Calculated properties

Q: What does EAM (force field) give for Al3PdTa2 (P6_3/mmc, hexagonal) (remark: doubtful: it relaxed to a cell whose proportions differ from the given one's by over 8%)?
A: The unit cell volume (Z = 2) is 202.9 Å³.

Q: What does r²SCAN give for NaYRuH6 (F-43m)?
A: The unit cell volume (Z = 4) is 342.0 Å³.

Q: What does PBEsol give for SnPb2S2Te (I4/mmm, tetragonal)?
A: The cell volume V (12 atoms) is 329.7 Å³ and the volume per atom is 27.47 Å³.

Task: estimate the r²SCAN result for Al5NiZr2 (Pbam, orthorhombic).
Answer: unit cell volume 261.3 Å³ and number of atoms in the cell 16

Task: estimate the MACE-MPA-0+D3(BJ) (machine-learned potential) result for Al6P3As2Sb (Cm, monoclinic).
Answer: unit-cell volume (24 atoms) 531.1 Å³ and volume per atom 22.13 Å³

Q: What does EAM (force field) give for Fe2PtNi (R-3m)?
A: The volume of the unit cell (hexagonal axes, Z = 3) is 143.5 Å³.

Q: What does PBEsol give for TiSrO3 (Amm2, orthorhombic)?
A: The volume of the unit cell (10 atoms) is 118.4 Å³.

Q: What does PET-OMAD-S (machine-learned potential) give for B2 MgPd?
A: The cell volume V (Z = 1) is 31.07 Å³ and the volume per atom is 15.54 Å³.

Q: What does PBEsol give for Sc5RhGa4 (P4/mmm)?
A: The conventional cell volume is 177.6 Å³ and the number of atoms in the cell is 10.

Task: estimate the PET-OMat-S+D3(BJ) (machine-learned potential) result for Be2RbBO3F2 (R32, rhombohedral).
Answer: unit-cell volume (hexagonal axes, Z = 3) 341.5 Å³

Task: estimate the PBEsol result for Hf2CN (P4/mmm, tetragonal).
Answer: cell volume V (4 atoms) 47.05 Å³

Q: What does r2SCAN+rVV10 give for La2SbI2 (P-3m1, trigonal)?
A: The unit cell volume (Z = 1) is 197.2 Å³.

Task: estimate the SevenNet-0 (machine-learned potential) result for Zn6SeS2Te3 (P31m, trigonal).
Answer: cell volume V (12 atoms) 304.5 Å³ and volume per atom 25.38 Å³

Q: What does HSE06 give for Sb3As5Te6 (Pm, monoclinic)?
A: The cell volume is 399.2 Å³ and the number of atoms in the cell is 14.

Q: What does rVV10 give for GeCl2F3I (Cmce, orthorhombic)?
A: The volume of the unit cell (Z = 8) is 1284 Å³.

Q: What does PBEsol give for AlAuZr (F-43m, cubic)?
A: The unit cell volume (Z = 4) is 244.5 Å³.

Task: estimate the r²SCAN result for SnPd15B8 (Cm, monoclinic).
Answer: volume of the conventional unit cell 625.4 Å³ and number of formula units Z 2

Q: What does optB86b-vdW give for UAs2 (P4/nmm, tetragonal)?
A: The volume of the conventional unit cell is 124.9 Å³ and the number of atoms in the cell is 6.

Q: What does rigid-ion Morse (force field) give for ZrSiO4 (P321)?
A: The cell volume is 256.0 Å³, the number of formula units Z is 2 and the volume per atom is 21.34 Å³.

Task: estimate the PBEsol result for AgCo2Hf (P4/mmm, tetragonal).
Answer: conventional cell volume 55.11 Å³ and number of atoms in the cell 4

Q: What does MACE-MPA-0 (machine-learned potential) give for AuCs5Sb2 (R-3m, rhombohedral)?
A: The unit cell volume (hexagonal axes, 24 atoms) is 1111 Å³.

Task: estimate the r2SCAN+rVV10 result for C12H16CuN4O4 (P2_1/c, monoclinic).
Answer: volume of the conventional unit cell 679.3 Å³, number of atoms in the cell 74 and volume per atom 9.180 Å³

Q: What does r²SCAN give for Pr2Sn2O5S2 (I4/mmm)?
A: The cell volume (Z = 2) is 379.3 Å³.

Q: What does PBE give for RuCaO2Te (P4/mmm, tetragonal)?
A: The unit-cell volume is 90.76 Å³, the number of formula units Z is 1 and the volume per atom is 18.15 Å³.

Q: What does r2SCAN+D4 give for BiBO3 (R3m, rhombohedral)?
A: The unit cell volume (hexagonal axes, 15 atoms) is 181.6 Å³.

Task: estimate the PET-MAD-S 1.6 (machine-learned potential) result for InSc2N3 (C2/m).
Answer: unit-cell volume (Z = 4) 330.4 Å³

Task: estimate the BEEF-vdW result for Hg5Se4Te (P3m1, trigonal).
Answer: unit cell volume 665.4 Å³ and number of formula units Z 2

Q: What does r2SCAN+U give for RuMnLi3O6 (C2, monoclinic)?
A: The volume of the unit cell (Z = 2) is 209.4 Å³ and the volume per atom is 9.520 Å³.

Q: What does r2SCANh give for defect chalcopyrite CdGa2S4 (I-4)?
A: The unit cell volume (14 atoms) is 318.9 Å³ and the volume per atom is 22.78 Å³.

Task: estimate the Stillinger-Weber (force field) result for 4H-ZnS.
Answer: unit cell volume 158.0 Å³, number of formula units Z 4 and volume per atom 19.75 Å³

Task: estimate the optPBE-vdW result for In3Rh2Ru (P4/mmm, tetragonal).
Answer: unit cell volume (6 atoms) 102.4 Å³ and volume per atom 17.07 Å³

Q: What does PET-MAD-S 1.6 (machine-learned potential) give for α-Sr3P2O8 (R-3m)?
A: The volume of the conventional unit cell (hexagonal axes, 39 atoms) is 497.8 Å³.